{"compound": "tetragonal Fe4P2Sc", "space_group": "#136", "system": "neutral missing scandium atom (v_{Sc}), Sc-rich", "method": "DFT (r2SCAN)", "energy of formation [eV]": 4.15}
{"compound": "orthorhombic O5Si2Sr", "space_group": "#64", "method": "DFT (r2SCAN)", "hull distance [meV per atom]": 117, "cohesive energy Ec [eV atom⁻¹]": 6.23, "crystal density [g/cc]": 4.53}
{"compound": "monoclinic CdF5Lu", "space_group": "#14", "method": "PBE0", "magnetic moment per atom [μB per atom]": 0.00}
{"compound": "cubic InNb6Si", "space_group": "#200", "method": "DFT (r2SCAN)", "density of states at the Fermi level [per eV per atom]": 1.30}